A Zn vacancy paired with a Te vacancy in zinc-blende ZnTe was studied in HSE (remark: shallow levels aren't counted), where its highest stable charge equals 0 e and its lowest stable charge equals -2 e.

Within HSE, H at an interstitial site paired with an O vacancy in monoclinic HfO2 (remark: shallow levels aren't counted) is found to have a highest stable charge of 3 e and a lowest stable charge of -2 e.

Within HSE, substitutional C on the N site paired with substitutional C on the N site in c-BN (remark: shallow levels aren't counted) is found to have a highest stable charge of 1 e and a lowest stable charge of -2 e.

Within HSE, an Al vacancy paired with substitutional B on the Al site in wurtzite AlN (P6_3mc) (remark: B_Al–v_Al(+3) can rearrange into a lower defect; the host may rearrange around B_Al–v_Al(+3); B_Al–v_Al can rearrange into a lower defect; shallow levels aren't counted) is found to have a highest stable charge of 3 e.

Substitutional F on the O site in alpha-quartz GeO2 (P3_121) was studied in HSE (remark: shallow levels aren't counted), where its highest stable charge equals 1 e and its lowest stable charge equals -1 e.

Nb on Zr's site next to interstitial H in monoclinic ZrO2 (P21/c) was studied in HSE (remark: shallow levels aren't counted), where its highest stable charge equals 2 e and its lowest stable charge equals -2 e.

Within HSE, substitutional Si on the Ga site paired with substitutional Li on the Ga site in β-Ga2O3 (C2/m) (remark: shallow levels aren't counted) is found to have a highest stable charge of 1 e and a lowest stable charge of -1 e.

Si on Sc's site next to a vacancy of Sc in cubic Sc2O3 (Ia-3) was studied in HSE (remark: the host may rearrange around Si_Sc–v_Sc(+3); shallow levels aren't counted), where its highest stable charge equals 3 e.

A vacancy of Zr next to interstitial H in HfZrO4 (Pc) (an ordered alloy) was studied in HSE (remark: the host may rearrange around v_Zr–H_i(+2); a lower state of v_Zr–H_i(+2) may be missing; shallow levels aren't counted), where its highest stable charge equals 2 e.